Computed values

Within HSE, Y2Be2GeO7 in P-421m is found to have a phonon mean free path at 50% cumulative lattice thermal conductivity at 300 K (BTE, HSE06) of 56.0 nm, a mean lattice contribution to the thermal conductivity at 300 K with all elements monoisotopic (Boltzmann equation, HSE06) of 4.71 W m⁻¹ K⁻¹ and a τ_4ph⁻¹/τ_tot⁻¹ for heat-carrying phonons at T = 300 K (HSE06, Boltzmann equation) of 7.0 %.